DFT results

Task: estimate the MACE-MPA-0 (machine-learned potential) result for tetragonal Ta5V3 (P4/mmm, #123).
Answer: unit cell volume 130.8 Å³ and number of atoms in the cell 8

Q: What does optB86b-vdW give for cubic AlPd (P2_13, #198)?
A: The volume of the unit cell is 116.0 Å³, the number of formula units Z is 4 and the volume per atom is 14.50 Å³.

Task: estimate the rev-vdW-DF2 result for Ga2B2N3Sb (P3m1).
Answer: cell volume (8 atoms) 109.1 Å³

Task: estimate the r2SCAN+rVV10 result for orthorhombic AsSb (Pnma, #62).
Answer: cell volume V (Z = 4) 212.0 Å³ and volume per atom 26.50 Å³

Q: What does r2SCAN+rVV10 give for Al2WSiON4 (P3m1)?
A: The unit cell volume (Z = 1) is 88.11 Å³.

Q: What does PBEsol give for orthorhombic BaCu4Se3 (Cmcm, #63)?
A: The volume of the conventional unit cell is 616.0 Å³ and the number of formula units Z is 4.

Q: What does r2SCAN+U give for beta-O4Sr2V?
A: The volume of the unit cell (56 atoms) is 825.4 Å³.

Q: What does PET-OMat-S (machine-learned potential) give for hcp Ta?
A: The volume of the conventional unit cell is 37.53 Å³ and the number of atoms in the cell is 2.

Q: What does BEEF-vdW give for 1T-S2Ti?
A: The unit cell volume is 63.54 Å³, the number of atoms in the cell is 3 and the volume per atom is 21.18 Å³.

Task: estimate the PET-OMAD-S (machine-learned potential) result for rhombohedral MgPb2S5Sn2 (R3m, #160).
Answer: volume of the conventional unit cell (hexagonal axes, 30 atoms) 695.2 Å³

Task: estimate the r2SCAN+U result for monoclinic Br5GaU (C2/c, #15).
Answer: unit cell volume 1083 Å³, number of atoms in the cell 28 and volume per atom 38.67 Å³

Q: What does PET-OMat-S (machine-learned potential) give for orthorhombic HfMo2P4Ta (Amm2, #38)?
A: The volume of the unit cell (16 atoms) is 250.8 Å³ and the volume per atom is 15.67 Å³.

Task: estimate the LDA result for orthorhombic GeSi (Imm2, #44).
Answer: unit cell volume (8 atoms) 174.3 Å³ and volume per atom 21.78 Å³

Q: What does PBEsol give for tetragonal Li5PS (P4/mmm, #123)?
A: The volume of the conventional unit cell is 97.06 Å³ and the number of formula units Z is 1.

Task: estimate the r2SCAN result for tetragonal AgGaSe2 (P-4m2, #115).
Answer: unit cell volume 99.32 Å³ and number of atoms in the cell 4

Task: estimate the HSE06 result for rhombohedral B4GaNP4 (R3m, #160).
Answer: unit cell volume (hexagonal axes) 356.8 Å³ and number of formula units Z 3

Q: What does r2SCANh give for trigonal In4O9Sc2 (P-3c1, #165)?
A: The unit-cell volume is 369.3 Å³, the number of atoms in the cell is 30 and the volume per atom is 12.31 Å³.

Task: estimate the GFN1-xTB (tight binding) result for hexagonal As2Ga3P (P6_3mc, #186).
Answer: cell volume 281.9 Å³ and number of formula units Z 2

Task: estimate the PBE result for tetragonal Ca2O6SbTa (I4/m, #87).
Answer: unit cell volume 279.2 Å³ and number of formula units Z 2

Q: What does r2SCAN+rVV10 give for rhombohedral CoMoRu4 (R3, #146)?
A: The cell volume (hexagonal axes, Z = 3) is 237.7 Å³.

Task: estimate the PBEsol result for rhombohedral CdMgO6Sn2 (R3, #146).
Answer: unit-cell volume (hexagonal axes) 364.0 Å³ and number of formula units Z 3

Task: estimate the r2SCAN result for monoclinic Au2Ba2Sn (C2/m, #12).
Answer: cell volume 305.0 Å³, number of formula units Z 2 and volume per atom 30.50 Å³

Q: What does PET-OMat-S (machine-learned potential) give for ZrNb2N3 (P-3m1)?
A: The volume of the conventional unit cell is 68.33 Å³ and the number of formula units Z is 1.

Task: estimate the HSE06 result for LiMn2GaO4 (I-42m) (remark: not the ground state).
Answer: cell volume V (16 atoms) 196.4 Å³